Computed values

tetragonal CrBaP (P4/nmm, no. 129) by r2SCAN+rVV10 => unit cell volume 167.5 Å³, number of formula units Z 2
rhombohedral ZnBeSe2 (R3m, no. 160) by PET-OMAD-S (machine-learned potential) => volume of the unit cell (hexagonal axes) 235.2 Å³, number of atoms in the cell 12
cubic CdZn3O4 (Pm-3m, no. 221) by LDA => conventional cell volume 82.66 Å³, number of atoms in the cell 8
BaAu2PbTe4 (I222) by LDA (remark: doubtful: it relaxed to a cell whose proportions differ from the given one's by over 8%) => unit cell volume 497.0 Å³, number of atoms in the cell 16